compound & space group & method & unit-cell volume [Å³] & number of atoms in the cell & volume per atom [Å³] \\
\hline
tetragonal MnAu$_4$O$_4$ & I-42m, tetragonal & GGA-PBE & 294.4 & 18 & 16.35 \\